First-principles data

Task: estimate the DFT-r2SCAN result for Ti5WZn4 (P4/mmm).
Answer: D(E_F) 0.51 per eV per atom

Q: What does r2SCAN+rVV10 give for YPtBi (F-43m)?
A: The D(E_F) is 0.010 per eV per atom.

Q: What does DFT-r2SCAN give for Pd5Te2 (C2/m)?
A: The D(E_F) is 0.53 per eV per atom.

Task: estimate the r2SCAN+rVV10 result for Cs3PaPu2Te6 (C2/m).
Answer: D(E_F) 0.89 per eV per atom

Q: What does DFT-r2SCAN give for Ta2Co2Pd (P4/mbm)?
A: The D(E_F) is 0.42 per eV per atom.

Task: estimate the DFT-r2SCAN result for Cu2Au (Pnma).
Answer: D(E_F) 0.30 per eV per atom

Task: estimate the DFT-r2SCAN result for BaCaMg2Ag4 (R-3m).
Answer: D(E_F) 0.47 per eV per atom

Q: What does DFT-r2SCAN give for CaAlSi (P63/mmc)?
A: The D(E_F) is 0.35 per eV per atom.

Task: estimate the DFT-r2SCAN result for V3MoMn2 (P4/mmm).
Answer: D(E_F) 0.37 per eV per atom

Task: estimate the DFT-r2SCAN result for Ba3Ag2Zn2 (Immm).
Answer: D(E_F) 0.82 per eV per atom

Task: estimate the DFT-r2SCAN result for MgPd8 (I4/mmm).
Answer: D(E_F) 1.35 per eV per atom

Task: estimate the DFT-r2SCAN result for HfIr6Zn5 (Cmmm).
Answer: D(E_F) 0.36 per eV per atom

Task: estimate the DFT-r2SCAN result for La4AuSn8 (Pmm2).
Answer: D(E_F) 0.34 per eV per atom

Q: What does DFT-r2SCAN give for Ba2Pt4InGe3 (P-4m2)?
A: The D(E_F) is 0.58 per eV per atom.

Task: estimate the DFT-r2SCAN result for Ca2AgZn (Amm2).
Answer: D(E_F) 0.63 per eV per atom

Task: estimate the DFT-r2SCAN result for Sc5Mg2Rh2Ag (P4/mbm).
Answer: D(E_F) 0.79 per eV per atom

Task: estimate the DFT-r2SCAN result for CaLaPd8B2 (P6/mmm).
Answer: D(E_F) 0.32 per eV per atom

Task: estimate the DFT-r2SCAN result for TaCo2B2 (Cmc21).
Answer: D(E_F) 0.67 per eV per atom

Q: What does DFT-r2SCAN give for TmNi2B2C (I4/mmm)?
A: The D(E_F) is 0.55 per eV per atom.

Task: estimate the DFT-r2SCAN result for LaHf4N6 (Cmcm).
Answer: D(E_F) 0.10 per eV per atom

Q: What does DFT-r2SCAN give for Sr3Zn11 (Immm)?
A: The D(E_F) is 0.37 per eV per atom.

Q: What does DFT-r2SCAN give for Y6RuZn5 (Cmmm)?
A: The D(E_F) is 0.59 per eV per atom.

Task: estimate the DFT-r2SCAN result for Ti2Nb3Mo4 (P-3m1).
Answer: D(E_F) 1.05 per eV per atom

Q: What does DFT-r2SCAN give for Y3RhPt (P21/c)?
A: The D(E_F) is 0.70 per eV per atom.

Q: What does DFT-r2SCAN give for V2Co3Ru (Cmmm)?
A: The D(E_F) is 0.74 per eV per atom.

Task: estimate the DFT-r2SCAN result for YMgCu (Pnma).
Answer: D(E_F) 0.64 per eV per atom

Q: What does DFT-r2SCAN give for Ta3WB4 (Pm)?
A: The D(E_F) is 0.25 per eV per atom.

Task: estimate the DFT-r2SCAN result for TaFe2Pt8 (C2/m).
Answer: D(E_F) 0.65 per eV per atom

Task: estimate the DFT-r2SCAN result for Ag2InF6 (P21/c).
Answer: D(E_F) 0.21 per eV per atom

Task: estimate the DFT-r2SCAN result for CaLaNiPd (Amm2).
Answer: D(E_F) 0.56 per eV per atom

Q: What does DFT-r2SCAN give for ThPu2C2 (R-3m)?
A: The D(E_F) is 1.34 per eV per atom.

Task: estimate the r2SCAN+rVV10 result for Sr2YS3 (Fddd).
Answer: D(E_F) 0.29 per eV per atom